First-principles data

Ca2Bi (I4/mmm); GW (G₀W₀@HSE06); theoretical energy band gap: 0.74 eV
ZnCd$_2$Te$_3$ (#156); TASK; theoretical minimum direct energy gap: 2.028 eV